## CoSb<sub>2</sub>O<sub>3</sub>Br<sub>2</sub> (P-1)
r2SCAN+U+rVV10 results
bulk over shear modulus: 2.62
longitudinal sound speed: 2.84 km/s
transverse sound speed: 1.43 km/s
mean sound speed: 1.60 km/s
Debye temperature: 175 K
minimum lattice thermal conductivity: 0.43 W/(m K)

## CuFeO<sub>3</sub> (R-3), start: r²SCAN
G₀W₀@r2SCAN results
splitting of the conduction edge between the spins by G0W0 from r2SCAN: 0.68 eV
splitting of the valence edge between the spins by G0W0 from r2SCAN: 0.55 eV